{"formula": "hexagonal LaCl3", "sg": "P63/m", "xc": "PET-OMat-S (machine-learned potential)", "volume of the conventional unit cell [Å³]": 218.5, "number of atoms in the cell": 8}
{"formula": "ScO2", "sg": "P-1", "xc": "optB88-vdW", "volume of the conventional unit cell [Å³]": 99.47, "number of formula units Z": 3}
{"formula": "HfRu2N3", "sg": "P-3m1", "xc": "PBE", "volume of the conventional unit cell (6 atoms) [Å³]": 62.17, "volume per atom [Å³]": 10.36}
{"formula": "Sr2NiGe", "sg": "R3m", "xc": "r2SCAN", "volume of the conventional unit cell (hexagonal axes) [Å³]": 380.0, "number of atoms in the cell": 12}
{"formula": "MoOS", "sg": "P4/nmm", "xc": "LDA", "volume of the conventional unit cell (6 atoms) [Å³]": 78.92}
{"formula": "NdLuTi2O7", "sg": "Ima2", "xc": "r²SCAN+U", "volume of the conventional unit cell (44 atoms) [Å³]": 531.1}
{"formula": "PbHg3Se4", "sg": "I-42m", "xc": "MACE-MPA-0 (machine-learned potential)", "volume of the conventional unit cell [Å³]": 537.1, "number of atoms in the cell": 16}
{"formula": "In4GaAlAs6", "sg": "P3m1", "xc": "SCAN+rVV10", "volume of the conventional unit cell [Å³]": 314.5, "number of atoms in the cell": 12, "volume per atom [Å³]": 26.20}
{"formula": "LiSrRhH6", "sg": "F-43m", "xc": "r2SCAN", "volume of the conventional unit cell (36 atoms) [Å³]": 388.1}
{"formula": "Cs4HgCdTe2", "sg": "R-3m", "xc": "PET-OMAD-S (machine-learned potential)", "volume of the conventional unit cell (hexagonal axes) [Å³]": 1019, "number of formula units Z": 3}
{"formula": "AgCuMgSnTe4", "sg": "I-4", "xc": "r²SCAN+rVV10", "volume of the conventional unit cell (16 atoms) [Å³]": 499.4}
{"formula": "Nb2Ni", "sg": "Fmmm", "xc": "PET-OMat-S (machine-learned potential)", "volume of the conventional unit cell (12 atoms) [Å³]": 188.8}
{"formula": "TiHfB2", "sg": "Amm2", "xc": "OFR2", "volume of the conventional unit cell [Å³]": 93.55, "number of formula units Z": 2}
{"formula": "Ir2Co3", "sg": "I4/mmm", "xc": "PBEsol", "volume of the conventional unit cell (Z = 2) [Å³]": 118.5}
{"formula": "RuPt2Cd", "sg": "P4/mmm", "xc": "r2SCAN", "volume of the conventional unit cell (Z = 1) [Å³]": 62.60, "volume per atom [Å³]": 15.65}
{"formula": "Ta2VO4", "sg": "Pnnm", "xc": "r2SCAN", "volume of the conventional unit cell (14 atoms) [Å³]": 159.9, "volume per atom [Å³]": 11.42}